Computed values

Nb3S5 [P1, No. 1] was studied in r2SCAN, where its nearest-neighbour bond length d(Nb–S) equals 2.37 Å.